Computed values

According to optB88-vdW, W2MoSiC4 [P3m1, trigonal] (P3m1-type order, 20% pairs of dissimilar atoms) has a DOS near EF (about ±0.4 eV) of 0.525 states/eV per atom.
According to r²SCAN+rVV10 shifted to the HSE06 gap, C16H18RuS2 [P-1, triclinic] has a refractive index at 589 nm at 39° to the c axis of 1.92, a n(589 nm) at 42° from the b axis of 2.01 and a refractive index at 589 nm at 51° to the c axis of 2.17.
At the DFT-r2SCAN level, BaSi6 on Ga2AsP(001) shows an interface energy E_int of -0.60 J/m^2.
At the DFT-PBEsol level, Cd8Al [I4/mmm, tetragonal] shows a bulk modulus B of 61 GPa.
At the r²SCAN+rVV10 level, Ag3AsSe4 [Pmn21] shows a band-gap shift per unit pressure of 22.5 meV/GPa, a calculated hydrostatic deformation potential of the gap (dE_g/dlnV) of -0.97 eV, a calculated dE_g^dir/d ln V of -2.52 eV and a bulk modulus B of 43.1 GPa.
At the PBEsol+SOC level, MoPt3 [Pm-3m, cubic] ((001) plane strained biaxially by -1.5%) shows a DOS near EF (about ±0.2 eV) of 1.253 states/eV per atom, a largest atomic spin magnetic moment of 0.948 μB and a largest single-atom μ_orb (magnitude) of 0.030 μB.
According to LAK, Zr2Au4Cd3 [P-3m1, trigonal] has a DOS near EF (about ±0.2 eV) of 0.420 states/eV per atom.
According to DFT-r2SCAN, a (001)-oriented surface of BaWO4 [P21/c, monoclinic] (O-terminated, with 2 O beneath, from the bulk band edges) has a surface ionization potential (IP) of 6.0 eV.
At the DFT-r2SCAN level, Tm3Pd4Ge4 [Immm, orthorhombic] shows a λ_dip (reflectance) of 480 nm and a minimum reflectance of the dip of 43 %.
At the r²SCAN+rVV10 level, Pmmn Cu3Ge(001) on Fm-3m TaN(100) shows an ideal work of separation of 1.83 J/m^2, a smallest cross-interface atomic separation of 2.59 Å and a contact potential of 1.55 eV.
At the DFT-r2SCAN level, γ2-Cr5Al8 shows a ρλ figure of merit along the worst transport axis of 58.2 ×10⁻¹⁶ Ω m² and a transport spin polarization of -54 %.
According to DFT-r2SCAN, WFeB [Pnma, orthorhombic] has a one-dimensional rms displacement of W atoms at 298 K of 0.048 Å, a one-dimensional rms displacement of Fe atoms at 298 K of 0.053 Å and a one-dimensional rms displacement of B atoms at 298 K of 0.066 Å.